Simulation summary

compound & space group & method & spectral width of the hyperbolic regime [eV] & average imaginary part of the interband relative permittivity (800–2500 nm) \\
\hline
La2Ag2Sn & Immm & r²SCAN & 0.00 & 31 \\
Sc4Ni5Zn & P4/mmm & r²SCAN & 0.00 & 25 \\